First-principles data

monoclinic scandium rhenium oxide ScRe2O6 (P2_1/c, no. 14), (100) surface, O termination above Re | r2SCAN meta-GGA | electron work function: 4.13 eV